{"formula": "Ho3CuSiS7", "sg": "P63", "xc": "DFT-r2SCAN", "shear modulus G [GPa]": 38.4, "elastic modulus (E) [GPa]": 98.5, "Poisson's ratio": 0.28, "ρ_calc [g/cm3]": 5.67, "B [GPa]": 74.2, "universal anisotropy index A^U": 0.50}
{"formula": "trigonal potassium neptunium plutonium chloride (KNpPuCl₆)", "sg": "P3̄1c, #163", "xc": "r2SCAN+rVV10", "energy above hull (E_hull) [meV per atom]": 93, "cohesive energy per atom [eV atom⁻¹]": 4.28, "ρ_calc [g/cm3]": 4.18, "heat of formation with spin-orbit effects included [eV atom⁻¹]": -2.285}
{"formula": "tetragonal Ba-Ca-La-Ni compound BaCa₂LaNi", "sg": "P4/mmm, #123", "xc": "r2SCAN+rVV10", "electronic DOS in a window of about ±0.2 eV centered on the Fermi energy [states/eV per atom]": 0.851}
{"formula": "monoclinic La-Y-In compound La₂Y₃In₄", "sg": "P2₁/c, #14", "xc": "DFT-r2SCAN", "elastic stiffness constant C11 [GPa]": 86.8, "elastic stiffness constant C12 [GPa]": 46.3, "elastic stiffness constant C13 [GPa]": 33.7, "elastic stiffness constant C22 [GPa]": 85.7, "elastic stiffness constant C23 [GPa]": 34.6, "elastic stiffness constant C33 [GPa]": 95.0}
{"formula": "tetragonal Rb₃O₄F", "sg": "I4/mmm, #139", "xc": "DFT-PBEsol", "C33 [GPa]": 48.10, "C44 [GPa]": 5.15, "isotropic Poisson ratio (VRH)": 0.311, "aggregate compressional wave velocity V_P [km s⁻¹]": 3.252, "transverse sound velocity v_t of the polycrystalline aggregate [km s⁻¹]": 1.702, "Debye temperature (elastic) [K]": 209.4}
{"formula": "film of MgF₂(110) on MgPdF₆(213̄2̄)", "xc": "r2SCAN+rVV10", "separation work [J/m²]": 0.844, "shortest interatomic distance across the interface [angstrom]": 1.90, "interfacial dipole [eV]": 0.245}
{"formula": "film of WS₂(0001) on PbTe(100)", "xc": "r2SCAN+rVV10", "separation work [J/m²]": 0.342, "shortest interatomic distance across the interface [angstrom]": 3.55, "interfacial dipole [eV]": 0.0723}
{"formula": "orthorhombic barium tin sulfide (BaSnS₃)", "sg": "Pnma, #62", "xc": "r2SCAN+rVV10", "bulk elastic modulus [GPa]": 56}
{"formula": "triclinic hafnium titanium oxide (HfTi₇O₁₆)", "sg": "P1, #1", "case": "+1% uniaxial strain parallel to [001]", "xc": "DFT-r2SCAN", "harmonic average of the effective mass of holes over crystal directions [m0]": 1.568, "elastic strain energy [meV per atom]": 0.559, "uniaxial normal stress (compression negative) [GPa]": 1.780}
{"formula": "FeSeS", "sg": "Pmn21", "case": "at 300 K", "xc": "DFT-r2SCAN", "lattice thermal conductivity along the a axis [W/m·K]": 32, "b-direction phonon thermal conductivity k_ph [W/m·K]": 23, "c-axis lattice thermal conductivity [W/m·K]": 24}
{"formula": "rock-salt ZrN", "sg": "Fm3̄m, #225", "case": "600 K", "xc": "DFT-r2SCAN", "frequency at which the normalised accumulated lattice thermal conductivity reaches 50% [cm-1]": 126, "frequency at which the normalised accumulated lattice thermal conductivity reaches 90% [cm-1]": 194}
{"formula": "glassy Hf₀.₆₈La₀.₁₉Al₀.₀₇Zr₀.₀₆O₁.₈₇", "xc": "r2SCAN+rVV10", "remark": "a learned potential made the glass", "volumetric mass density [g/cm3]": 8.291, "elastic modulus (E) [GPa]": 130.812, "average coordination number of the cations": 6.426, "mean nearest-neighbour bond distance [angstrom]": 2.179, "ΔE_form [eV atom⁻¹]": -3.711}
{"formula": "tetragonal uranium cobalt boride (UCo₄B₄)", "sg": "P4₂/nmc, #137", "xc": "DFT-r2SCAN", "mean net atomic charge of U from Bader analysis [e]": 1.71, "mean net atomic charge of Co from Bader analysis [e]": 0.03, "mean net atomic charge of B from Bader analysis [e]": -0.46}
{"formula": "trigonal Sn₅Si₂C", "sg": "P3m1, #156", "xc": "SevenNet-0 (machine-learned potential)", "remark": "doubtful: it relaxed to a cell whose proportions differ from the given one's by over 8%", "wavenumber of the lowest-lying optical phonon at the Brillouin zone centre (negative if imaginary) [cm-1]": -25.57}
{"formula": "trigonal lithium lead bismuth bromide (LiPbBiBr₆)", "sg": "P3̄1c, #163", "xc": "r2SCAN+rVV10", "calculated minimum direct band gap [eV]": 2.84, "calculated fundamental gap including spin–orbit effects [eV]": 1.73}
{"formula": "monoclinic C₉H₁₂INO₃", "sg": "P2₁, #4", "xc": "r2SCAN+rVV10", "number of electrons in occupied 2p states per N atom": 3.9, "VBM-referenced center of mass of the occupied N 2p partial DOS [eV]": -7.50, "number of electrons in occupied 5p states per I atom": 4.9, "VBM-referenced center of mass of the occupied I 5p partial DOS [eV]": -1.43}